First-principles data

When the rubidium copper fluoride RbCuF4 (I4/mcm) is calculated with r²SCAN, the unit cell volume (24 atoms) is 408.0 Å³ and the volume per atom is 17.00 Å³.

We ran r2SCAN+D4 on C3H6N8 (P-1) and found that its volume of the conventional unit cell (34 atoms) is 284.3 Å³.

When intermetallic AgCd (Pm-3m) is calculated with GGA-PBEsol, the unit-cell volume (2 atoms) is 35.63 Å³.

When the sodium ruthenium sulfide NaRuS2 (P-3m1) is calculated with PET-OMat-S (machine-learned potential), the cell volume V is 72.95 Å³ and the number of atoms in the cell is 4.

We ran GGA-PBEsol on NaScSe2 (P63/mmc) and found that its unit cell volume (Z = 2) is 181.9 Å³.

When lanarkite-type Pb2MoO5 is calculated with r2SCAN+rVV10, the unit-cell volume is 539.2 Å³, the number of atoms in the cell is 32 and the volume per atom is 16.85 Å³.

When Er (P63/mmc) is calculated with revPBE, the conventional cell volume is 63.74 Å³ and the number of atoms in the cell is 2.

We ran GGA-PBEsol on the lead mercury zinc telluride PbHg2ZnTe4 (P-4m2) and found that its unit cell volume is 283.2 Å³, its number of atoms in the cell is 8 and its volume per atom is 35.40 Å³.

We ran GGA-PBEsol on Hg6S2SeTe3 (P3m1) and found that its volume of the unit cell is 366.3 Å³ and its number of formula units Z is 1.

When the copper indium gallium telluride CuInGa4Te8 (P-42m) is calculated with r2SCAN+rVV10, the conventional cell volume (Z = 1) is 427.3 Å³.

We ran r²SCAN on K2GeO2 (P-1) and found that its unit cell volume is 397.4 Å³, its number of formula units Z is 4 and its volume per atom is 19.87 Å³.

We ran GGA-PBEsol on intermetallic MnCu2Ga (P4/mmm) and found that its unit cell volume (Z = 1) is 48.80 Å³.

When intermetallic TiCuAl2 (P4/mmm) is calculated with LDA, the unit cell volume is 55.17 Å³ and the number of formula units Z is 1.

When the silver calcium tin chloride Ag2CaSnCl6 (R3) is calculated with PET-MAD-S 1.6 (machine-learned potential), the volume of the unit cell (hexagonal axes) is 800.7 Å³ and the number of formula units Z is 3.

When the zirconium niobium tungsten carbide ZrNbWC3 (P3m1) is calculated with r²SCAN, the unit cell volume (6 atoms) is 68.71 Å³.

We ran GGA-PBEsol on Hf2ZrGeO8 (Amm2) and found that its unit-cell volume is 258.7 Å³, its number of formula units Z is 2 and its volume per atom is 10.78 Å³.

When the rubidium thallium nickel sulfide RbTlNi3S4 (Fmm2) is calculated with r2SCAN+rVV10, the volume of the unit cell (Z = 4) is 764.6 Å³.

We ran r²SCAN on the hafnium silicide HfSi2 (Cmcm) and found that its cell volume is 612.4 Å³ and its number of atoms in the cell is 36.

When the calcium lanthanum silver fluoride Ca2LaAgF8 (I4/mmm) is calculated with r²SCAN, the unit-cell volume is 350.9 Å³ and the number of atoms in the cell is 24.

When rock-salt SnSe (Fm-3m) is calculated with AM05, the volume of the unit cell is 215.6 Å³ and the number of formula units Z is 4.

When the hafnium vanadium tin sulfide Hf2VSnS8 (P2/m) is calculated with r2SCAN+D3(BJ), the cell volume V is 259.6 Å³ and the number of atoms in the cell is 12.

We ran r²SCAN on the nickel manganese tantalum oxide NiMn2TaO6 (P1) and found that its volume of the conventional unit cell is 107.8 Å³ and its number of atoms in the cell is 10.

When intermetallic Mn4GaZn (Cmmm) is calculated with GGA-PBEsol, the unit cell volume (12 atoms) is 135.5 Å³ and the volume per atom is 11.29 Å³.

When Sr2Cu3O4I2 (I4/mmm) is calculated with GGA-PBEsol, the unit cell volume is 433.8 Å³, the number of atoms in the cell is 22 and the volume per atom is 19.72 Å³.